First-principles data

crystal & space group & case & method & remark & result \\
\hline
In₈PAs₆Sb & R3m & - & r2SCAN & - & volume 29 Å³ per atom \\
(100)-oriented dithallium tritelluride surface & C2/c & Tl-terminated, with Te beneath, from the bulk band edges & HSE06 & - & surface ionization energy 4.4 eV \\
RbHf₆(CN₂)₂F₂₁ & C2/m & - & r2SCANh & without LO-TO splitting & top optical phonon 2245 cm⁻¹ \\
Hg2Mg2Se3Te & P-4m2 & +1.6% biaxial strain in the (100) plane & HSE06 & - & calculated smallest direct gap 0.838 eV; energy relative to the unstrained cell 3.455 meV/atom; mean in-plane stress, positive in tension 1.183 GPa \\
discandium carbide & P6₃/mmc & - & r2SCAN & - & mean interband ε2 from 800 to 2500 nm 11 \\
TlMo2O2Cl7 & Pmmn & - & HSE06 & - & calculated band gap 2.5 eV \\
h-BN & P63/mmc & C on B's site next to Mg on B's site & HSE06 & - & transition level above valence band (+1/0) 1.05 eV; transition level below conduction band (+1/0) 4.51 eV \\
Ti₂MoCu intermetallic & P4/mmm & - & PBEsol & - & energy of formation -0.1 eV per atom \\
Mn2ScInO6 & R3 & - & r2SCAN+U & - & magnetisation 0.83 T \\
Au₂SbF₈ & C2/m & - & r2SCAN+rVV10 & - & electrons per atom (filled shells, Au 5d) 9.3; band centre from the Fermi level (filled shells, Au 5d) -2.91 eV; electrons per atom (filled shells, Sb 5s) 0.6; band centre from the Fermi level (filled shells, Sb 5s) -10.05 eV; electrons per atom (filled shells, Sb 5p) 0.8; band centre from the Fermi level (filled shells, Sb 5p) -6.65 eV \\
Ba₂Cu₃O₄Br₂ & I4/mmm & - & r2SCAN & - & log moment slope with log volume -0.25; hydrostatic bulk modulus 41.2 GPa \\
zinc(II) oxide & - & Na substituting for Zn paired with Cu substituting for Zn & PBE0 & a level of Na_Zn may be missing & binding energy (positive if they attract) (Cu_Zn(+1) + Na_Zn(-1) → Cu_Zn–Na_Zn(0)) 0.64 eV; binding energy (positive if they attract) (Cu_Zn(0) + Na_Zn(-1) → Cu_Zn–Na_Zn(-1)) 0.14 eV \\